When YHfRh in No. 74 is calculated with r²SCAN, the mean interband ε2 from 800 to 2500 nm is 33.
When BaMg5As4 in No. 164 (at 300 K) is calculated with r²SCAN, the cubic forces at classical thermal displacements percent of harmonic is 20, the four phonon percent of heat carrying phonons scattering is 18 and the tunnelling percent of conductivity is 14.
We ran r2SCAN+U on CoScF5 in No. 15 and found that its mean Bader charge (Co) is 1.59 e, its mean Bader charge (Sc) is 2.27 e and its mean Bader charge (F) is -0.77 e.
We ran r2SCAN+U on the (011) surface of Ag2NiGaF7 in Imma (ending in Ag (out of AgNi2Ga) over 3 F, from the bulk band edges) and found that its surface ionization energy is 6.5 eV.
We ran r2SCAN+U on MgMnF4 in No. 15 and found that its hole mass (at 17° from the normal to the bc plane) is 5.4 m_e.
We ran rVV10 on Sn2Pb2S2TeSe in No. 6 and found that its calculated smallest direct gap is 0.715 eV.
When SrCrP2O7 in P21/c is calculated with r2SCAN+U, the bulk over shear modulus is 1.83, the longitudinal sound speed is 5.67 km/s, the transverse sound speed is 3.18 km/s, the mean sound speed is 3.54 km/s, the Debye temperature is 450 K and the minimum lattice thermal conductivity is 1.2 W/(m K).
When MnFeCoPd in No. 119 is calculated with LDA (remark: not the ground state; doubtful: it includes the strain energy of another functional's geometry), the formation energy is 0.2 eV per atom.
We ran r²SCAN on AlAsTe in No. 29 (at 600 K) and found that its frequency below which heat is carried in 100 nm grains (50%) is 66 cm-1 and its frequency below which heat is carried in 100 nm grains (90%) is 104 cm-1.
When Sr3Bi2Se6 in No. 166 (-1.2% uniaxial strain along [1-100]) is calculated with rev-vdW-DF2, the electron effective mass is 0.22 electron masses.
When silicon arsenide (SiAs) in No. 160 is calculated with HSE06+D3, the volume is 21 Å³ per atom.
We ran LDA on MnFeHfSi2 in No. 119 and found that its volume is 13 Å³ per atom.
We ran r2SCAN with HSE06 band edges on Bi on Ta's site in CaBi2Ta2O9 in Cmc21 (in the growth that favours it most) and found that its formation energy with Fermi level in mid gap is 0.97 eV.
We ran r²SCAN on KH3Se2O8 in No. 14 and found that its mean Bader basin volume (K) is 19.9 Å³, its mean Bader basin volume (H) is 1.4 Å³, its mean Bader basin volume (Se) is 8.5 Å³ and its mean Bader basin volume (O) is 18.0 Å³.
When hexagonal Laves phase MgIr2 is calculated with PBEsol + spin-orbit coupling, the resistivity rise at 300 K is 0.35 % per K, the resistivity at 77 K is 9.3 μΩ cm, the resistivity of 8nm wire along best of three axes at 300 K is 54 μΩ cm, the current weighted mean free path at 300 K is 3.2 nm, the Drude lifetime at 300 K is 7.5 fs and the electronic thermal conductivity by Wiedemann Franz at 300 K is 15 W/(m K).
When CrPt6Au in P4/mmm is calculated with r²SCAN, the magnetic moment is 0.0 μB per atom.